DFT results

| Compound | Symmetry | Theory | Remark | Net magnetic moment [μB/formula unit] |
|---|---|---|---|---|
| Be3Gd2Zn3Sb3 | P-62m | PBE+U | - | 0.00 |
| NiScY | P4/mbm | r²SCAN | the magnetic order is undecided | 0.85 |